Computed values

Formula, Space group, System, Functional, Remark, Equilibrium charge state over the whole gap [e]
tungstenite (tungsten disulphide), #194, niobium substitutional on tungsten, HSE, shallow levels aren't counted, -1
cadmium telluride, -, hydrogen interstitial paired with a silver substitutional on cadmium, HSE, shallow levels aren't counted, 0
silicon, -, oxygen interstitial paired with substitutional phosphorus, HSE, shallow levels aren't counted, 1
4H-silicon carbide, #186, phosphorus substitutional on silicon paired with a boron substitutional on silicon, HSE, shallow levels aren't counted, 0
gallium antimonide, -, tellurium substitutional on antimony paired with antisite gallium on the antimony sublattice, HSE, shallow levels aren't counted, -1
zinc-blende GaAs, F-43m, Se on As's site next to Zn on Ga's site, HSE, shallow levels aren't counted, 0
β-Ga2O3, C2/m, Al on Ga's site next to Si on Ga's site, HSE, shallow levels aren't counted, 1
zinc(II) oxide, -, chlorine substitutional on oxygen paired with an aluminum substitutional on zinc, HSE, shallow levels aren't counted, 2